{"compound": "Ge2BiSbSe5", "space_group": "No. 8", "system": "+1% uniaxial deformation along [100]", "method": "DFT-r2SCAN", "first-shell Se bond distance (max.) [Å]": 3.459}